Simulation summary

monoclinic Sr$_{2}$AlIn$_{3}$ (No. 8) by r2SCAN → cell volume 343.2 Å³, number of atoms in the cell 12
monoclinic Sn$_{5}$PbS$_{2}$Se$_{4}$ (No. 12) by PBEsol → cell volume 617.2 Å³, number of atoms in the cell 24
trigonal HgMg$_{3}$S$_{3}$Se (No. 156) by PET-OMat-S (machine-learned potential) → cell volume 199.3 Å³, number of atoms in the cell 8
MgSnO3 (R3m) by r2SCAN → cell volume (hexagonal axes, 15 atoms) 174.9 Å³
TiTe2 (Fd-3m) by vdW-DF2 → cell volume 1513 Å³, number of atoms in the cell 48
CmFe4P12 (Im-3) by r2SCAN → cell volume 468.5 Å³, number of atoms in the cell 34
orthorhombic Sc$_{4}$Bi$_{3}$Se (No. 65) by r²SCAN+rVV10 → cell volume (Z = 2) 401.9 Å³
Na4CdO3 (Cc) by r²SCAN+rVV10 → cell volume 499.5 Å³, number of formula units Z 4
cubic BaYPt$_{4}$ (No. 216) by r2SCAN → cell volume 477.4 Å³, number of atoms in the cell 24, volume per atom 19.89 Å³
tetragonal Fe$_{7}$Co$_{4}$Si$_{5}$ (No. 121) by r2SCAN → cell volume (32 atoms) 340.5 Å³
cubic Cd$_{3}$SbCl$_{3}$ (No. 221) by r2SCAN → cell volume (7 atoms) 183.2 Å³
orthorhombic NbTi$_{3}$C$_{2}$Si$_{2}$ (No. 25) by r2SCAN → cell volume 110.6 Å³, number of atoms in the cell 8
orthorhombic BaAgScTe$_{3}$ (No. 62) by r²SCAN+rVV10 → cell volume 738.0 Å³, number of formula units Z 4
monoclinic Zr$_{2}$TeBr$_{6}$ (No. 12) by r²SCAN+rVV10 → cell volume (36 atoms) 1159 Å³
cubic TiMnPtTl (No. 216) by r2SCAN (remark: doubtful) → cell volume 272.6 Å³, number of formula units Z 4, volume per atom 17.04 Å³
orthorhombic BaV$_{2}$Nb$_{2}$O$_{9}$ (No. 36) by PBE+U → cell volume 877.5 Å³, number of atoms in the cell 56, volume per atom 15.67 Å³
orthorhombic TaW (No. 65) by r2SCAN → cell volume 67.50 Å³, number of formula units Z 2
orthorhombic ScZr$_{2}$Bi (No. 63) by r²SCAN+rVV10 → cell volume (16 atoms) 385.6 Å³
trigonal Ca$_{2}$SeBr$_{2}$ (No. 164) by r²SCAN+rVV10 → cell volume 147.7 Å³, number of formula units Z 1
tetragonal NiPt$_{3}$ (No. 129) by PBEsol → cell volume 111.2 Å³, number of atoms in the cell 8
beta-LiAlH$_{4}$ by PBEsol → cell volume 201.9 Å³, number of atoms in the cell 24, volume per atom 8.411 Å³
cesium hexabromotungstate(IV) (Cs2WBr6) (Fm-3m, no. 225) by MACE-MPA-0 (machine-learned potential) → cell volume (Z = 4) 1362 Å³
Zr4CN3 (C2/m) by optB86b-vdW → cell volume 195.8 Å³, number of atoms in the cell 16
tetragonal Au$_{2}$CdSiS$_{4}$ (No. 121) by PBEsol → cell volume (16 atoms) 340.7 Å³
monoclinic CaO$_{2}$ (No. 15) by r²SCAN+rVV10 → cell volume (12 atoms) 150.0 Å³, volume per atom 12.50 Å³
tetragonal SnSi$_{3}$ (No. 115) by PBE → cell volume 95.57 Å³, number of formula units Z 1
cubic YNiSb (No. 216) by r2SCAN → cell volume 253.7 Å³, number of formula units Z 4
cubic perovskite SrVO$_{3}$ by CHGNet 0.3.0 (machine-learned potential) → cell volume (Z = 1) 59.59 Å³
LaRh5Si2 (Immm) by r2SCAN → cell volume 257.0 Å³, number of atoms in the cell 16, volume per atom 16.06 Å³
cubic Rb$_{2}$WSiN$_{4}$ (No. 216) by r2SCAN → cell volume (32 atoms) 554.9 Å³
CsCl-type CaPd (No. 221) by HSE12 → cell volume (2 atoms) 44.40 Å³
L12 CeAl$_{3}$ by r2SCAN → cell volume (Z = 1) 80.67 Å³